Simulation summary

| crystal | symmetry | theory | result |
|---|---|---|---|
| barium silver nitride (Ba5Ag2N2) | No. 12 | r²SCAN+rVV10 | energy above the convex hull 84 meV per atom; cohesive energy 3.43 eV/atom; N(EF) 0.24 per eV per atom; bare electronic specific heat coefficient γ 5.13 mJ/(mol K²); density ρ 4.94 g/cm^3 |
| calcium copper antimonide (Ca3Cu4Sb4) | No. 164 | r²SCAN | energy above the convex hull 50 meV per atom; cohesive energy 3.51 eV/atom; N(EF) 0.30 per eV per atom; bare electronic specific heat coefficient γ 7.8 mJ/(mol K²); density ρ 5.59 g/cm^3; formation energy with SOC -0.597 eV/atom |